First-principles data

| Compound | Symmetry | Functional | Result |
|---|---|---|---|
| Ti6PdC4 | Cmcm | r2SCAN meta-GGA | energy above the ground-state hull 24 meV atom⁻¹; cohesive energy 6.57 eV atom⁻¹; N(E_F) 0.35 per eV per atom; band value of the electronic specific heat coefficient 9.1 mJ/(mol K²); density ρ 5.57 g/cm^3 |
| Sr5La5CuNi4O20 | P1 | r²SCAN, quasi-harmonic to first order, at constant pressure, with the electrons' part, if any | constant-pressure heat capacity C_p at 300 K computed with the r2SCAN functional 756 J/(mol K) |